Bi on S's site in cinnabar (HgS) [P3221] was studied in the study of a defect (r²SCAN+rVV10, along one configuration coordinate), where its full width at half maximum of the defect emission at 300 K equals 0.34 eV and its total Huang-Rhys (HR) factor of the defect centre equals 22.7.
The point defect Cr<sub>Sn</sub> in O<sub>12</sub>SnV<sub>4</sub> [C2] was studied in the study of a defect (r²SCAN, along one configuration coordinate), where its full width at half maximum of the defect emission at 300 K equals 0.57 eV and its total Huang-Rhys (HR) factor of the defect centre equals 5.9.
Within the study of a defect (r²SCAN, along one configuration coordinate), the point defect Hg<sub>Ga</sub> in indium gallium zinc oxide [R3m] is found to have a full width at half maximum of the defect emission at 300 K of 0.50 eV and a total Huang-Rhys (HR) factor of the defect centre of 11.2.
Within the study of a defect (r²SCAN+rVV10, along one configuration coordinate), the point defect Ag<sub>Cd</sub> in Cd<sub>4</sub>Se<sub>3</sub>Te [Pmm2] is found to have a full width at half maximum of the defect emission at 300 K of 0.21 eV and a total Huang-Rhys (HR) factor of the defect centre of 9.3.
Within the study of a defect (r²SCAN, along one configuration coordinate), Ge on S's site in rock-salt MgS [Fm-3m] is found to have a full width at half maximum of the defect emission at 300 K of 0.48 eV and a total Huang-Rhys (HR) factor of the defect centre of 17.6.